## Ag2ZnPbSe4 (I-4)
PBEsol+D3(BJ) results
volume of the conventional unit cell (Z = 2): 407.3 Å³

## La2ThO4I2 (I4/mmm)
r2SCAN+D4 results
volume of the unit cell (18 atoms): 404.8 Å³
volume per atom: 22.49 Å³

## K2Se (Pnma)
DFT (r2SCAN) results
cell volume V: 408.9 Å³
number of atoms in the cell: 12

## Ti8C2N3 (R-3m)
DFT (r2SCAN) results
volume of the conventional unit cell (hexagonal axes, 39 atoms): 461.8 Å³
volume per atom: 11.84 Å³